Formula, Functional, Result
"niobium-doped MoTe2 with a dopant concentration of 10^20.7 cm⁻³, annealed at 425 °C after growth at 425 °C, an anion share of 0.3 and a hydrogen partial pressure of 10^0 bar", HSE06 with PBEsol spin-orbit shift, acceptor energy level 0.108 eV
"CuAlO2, doped with 10^19.3 cm⁻³ Mg, grown at 1060 °C with anion share 1 and copper share 0", HSE06 defect energies with PBEsol corrections, acceptor energy level 0.541 eV; log10 of the compensating charge concentration in cm⁻³ 13.39; common logarithm of the solubility per cubic centimeter 19.63; supersaturation (μ − μ_sat) -0.0990 eV
"aluminum-doped 4H-SiC with a doping concentration of 10^19.6 cm⁻³, grown at 1700 °C and anion share 0.8", HSE06 with charged-cell correction, acceptor energy level 0.213 eV
"CuInSe2 grown at 600 °C with copper share 1 and anion share 1, incorporating 30% CuGaSe2 and 10^17 magnesium dopant atoms per cm³", VASP (PBEsol), acceptor energy level 0.0393 eV
"GaSb:Cd ([Cd] = 10^18.82 cm⁻³, growth temperature 550 °C, anion share 0.45)", HSE (33% exact exchange) with Kumagai-Oba correction, acceptor energy level 0.0128 eV
"AlN with 1% GaN, doped with 10^15.8 cm⁻³ Mg, grown at 1250 °C with anion share 0.9", HSE (33% exact exchange), acceptor energy level 0.904 eV
"InP:Be ([Be] = 10^16.5 cm⁻³, growth temperature 1000 °C, anion share 0.93)", HSE (33% exact exchange) with charged-cell correction, acceptor energy level 0.0331 eV
solid solution of 7% Ge in Si grown at 900 °C and containing 10^18.55 B dopant atoms per cm³, "HSE (25% exact exchange in Si, 33% in Ge)", acceptor energy level 0.0269 eV